Formula; Theory; Calculated band gap of SnS [eV]; Calculated band gap of ScOBr [eV]
monolayer ScOBr stacked on monolayer SnS; HSE06 with r2SCAN's spin-orbit shift; 2.13; 4.83